DFT results

compound  symmetry  case  functional  remark  result
As1 Hf1  R3m, rhombohedral  Ta on the Hf site (site 2 of 2), 1-in-14 replacement  GGA-PBEsol  -  DOS near E_F (about ±0.4 eV) 0.371 states/eV per atom
Al1 S1  Pnnm, orthorhombic  -  r²SCAN  -  m_e* (DOS) 4.7 mₑ; N_c at room temperature 2.5e+20 per cm³; energy offset of the second conduction band from the first 0.00 eV; hole mass 0.98 mₑ; density-of-states mass m_d* for holes 1.5 mₑ; hole effective density of states (Nv) at room temperature 4.6e+19 per cm³
Nb1 S8 Zr3  R-3m, rhombohedral  -  HSE  -  magnitude of the largest Nb magnetic moment within atomic spheres 0.45 Bohr magnetons
Y3Pd2In2  Cmmm  -  r²SCAN  -  magnetization M 0.0 Bohr magnetons per atom
FeRhNi2  I4/mmm  -  PBEsol+SOC  -  magnetization M 1.2 Bohr magnetons per atom
Ba3 Li1 O9 Os2  P6_3/mmc, hexagonal  -  r²SCAN  metallic, and in good metals electrons carry most of the heat  K/μ 2.51; longitudinal sound velocity 4.34 km/s; S-wave velocity V_S 2.22 km/s; Debye-averaged speed of sound 2.48 km/s; Debye temperature 309 K; minimum lattice thermal conductivity 0.85 W/m·K
I41md NbAs(001) on I4/mcm CuAl2(110)  -  -  r2SCAN+rVV10  -  shortest nearest-neighbor distance across the interface 2.59 Å
KCa4(BO3)3  Ama2  Be on B's site, site 4b at 0.25 0.33 0.82, in the growth that favours it most  r2SCAN with HSE06 band edges  -  formation energy at the VBM for charge state +1 0.91 eV; formation energy at the VBM for charge state 0 1.82 eV; formation energy at the VBM for charge state -1 2.77 eV
LaAs  Pm-3m  -  HSE  -  theoretical electronic band gap 0.0 eV
Ca1 Te4 Tl2 U1  P2/m, monoclinic  -  r2SCAN+rVV10  -  magnitude of m_s(U) with SOC 2.08 Bohr magnetons
Au3 Sb1 Se4  C2/c, monoclinic  -  r2SCAN+rVV10  -  E_f -0.1 eV/atom
PdSiSe3  C2/m  -  r2SCAN+rVV10  -  K/μ 2.06; longitudinal sound velocity 2.87 km/s; S-wave velocity V_S 1.56 km/s; Debye-averaged speed of sound 1.74 km/s; Debye temperature 180 K; minimum lattice thermal conductivity 0.40 W/m·K
In1 Nb2 Rh2 Sb1  I-42d, tetragonal  -  r2SCAN+SOC  The undoped crystal's own electrons and holes change the coefficient by 10 μV/K or more up to 10¹⁸ per cm³ at 600 K and up to 10¹⁹ at 900 K, and the second set's often at heavier doping and lower temperature too. Those values hang on the gap, and on giving electrons and holes the same relaxation time. HSE06 gives these bands a gap of 0.82 eV  Seebeck coefficient at zero doping and T = 300 K -89 μV K⁻¹; Seebeck coefficient at zero doping and T = 600 K -50 μV K⁻¹; Seebeck coefficient at zero doping and T = 900 K -35 μV K⁻¹
Cu10 In1 Sn1  C2/m, monoclinic  (010) plane strained biaxially by -2.4%, remaining dimensions unchanged  r²SCAN  doubtful  DOS near E_F (about ±0.4 eV) 0.261 states/eV per atom
Cd2 Mg2 S5 Zn1  P1, triclinic  -  HSE  -  unit-cell parameter a 4.026 Å; b 6.974 Å; cell length c 9.028 Å; calculated density 3.582 g/cc; mean distance to the closest neighbouring atom 2.429 Å
Ag1 Dy1 Se2  I4_1md, tetragonal  -  r²SCAN  4f levels left out  theoretical E_g (nonpolar reference) 0.90 eV
ThCoBN  P4/nmm  -  r²SCAN  -  electric field gradient (EFG) V_zz at nitrogen nuclei 0.83 ×10²¹ V/m²; η_Q(N) 0.00; N quadrupolar coupling magnitude 0.412 MHz; frequency of the uppermost N NQR line 0.309 MHz
Cr1 O8 P2 Ti1  P1, triclinic  -  r2SCAN+U  -  elastic constant C24 -8.4 GPa; elastic constant C25 8.5 GPa; elastic constant C26 16.1 GPa; elastic constant C34 -10.6 GPa; elastic constant C35 17.0 GPa; elastic constant C36 5.5 GPa
Al9 Cu2 La1  I4_1/amd, tetragonal  -  r²SCAN  -  unscreened free-carrier plasma energy ħω_p 4.26 eV; lowest principal unscreened plasma frequency 3.62 eV; lowest bulk plasmon energy 14.76 eV; localized surface plasmon resonance quality factor −ε_1/ε_2 at 633 nm 1.0; opaque-surface solar absorptance α_sol 22 %; T_lum (film thickness 10 nm) 16 %
Nb3 O6 Ti1  R-3, rhombohedral  (11-20) slab, outermost layer O, subsurface O (out of NbO2), NbO (out of NbO2) and NbO, from the bulk band edges  HSE  -  surface electron affinity (EA) 4.3 eV
Fe1 S1 Se1  P2_13, cubic  -  HSE  -  theoretical electronic band gap 1.8 eV
S3 Se3 Sn2 V1  R3, rhombohedral  -  r2SCAN+D3(BJ)  -  frequency of the lowest Γ-point optical mode (negative values denote imaginary frequencies) 57.32 cm⁻¹
LaWO4Cl  P21/c  -  r²SCAN  -  calculated density 5.94 g/cc; energy relative to competing phases 205 meV per atom; cohesive energy (E_coh) 6.20 eV/atom
TaNbN2  P-62m  -  r²SCAN  -  cell volume per atom 11 Å3/atom